Calculated properties

1. Pd8Ge (space group I4/mmm): DFT (r2SCAN) density 11.51 g/cm³, energy above competing phases 42 meV/atom, cohesive energy 4.24 eV/atom, states at Fermi level 1.16 per eV per atom
2. HfSi (space group Cmcm): DFT (r2SCAN) density 10.17 g/cm³, energy above competing phases -81 meV/atom, cohesive energy 6.37 eV/atom, states at Fermi level 0.22 per eV per atom [measured: HfSi (FeB type, Pnma): density = 10.27 g/cm³]
3. Ru2O5 (space group C2/c): DFT (r2SCAN) density 6.33 g/cm³, energy above competing phases -4 meV/atom, cohesive energy 4.86 eV/atom, states at Fermi level 0.05 per eV per atom
4. SnIrS4 (space group C2/m): r2SCAN+rVV10 density 4.93 g/cm³, energy above competing phases 149 meV/atom, cohesive energy 4.27 eV/atom